DFT results

Task: estimate the GGA-PBE result for the Ta-W compound Ta2W in P4/mmm, tetragonal.
Answer: unit cell volume (6 atoms) 104.8 Å³

Task: estimate the GGA-PBEsol result for SrAgScS3 (strontium silver scandium sulfide) in Cmcm, orthorhombic.
Answer: unit cell volume (Z = 4) 494.2 Å³